| Crystal | Space group | System | Functional | Remark | Surface ionization energy [eV] | measured |
|---|---|---|---|---|---|---|
| holmium orthoferrite (HoFeO₃) | - | (001) face, terminated by 2 O over O, from the bulk band edges | HSE06 | 4f levels left out | 6.58 | - |
| SrCaO4 | C2/m | (010) surface, 7.1 Å film | r2SCAN+D4 | - | 3.79 | - |
| 3C-SiC(100) | #216 | terminated by Si over C, from the bulk band edges | r²SCAN | - | 6.61 | SiC (cubic, F-43m): surface ionisation energy = 7 eV (photoemission threshold) |
| Gd₃GaO₆(010) | #36 | terminated by 2 O over O, from the bulk band edges | r²SCAN | - | 6.87 | - |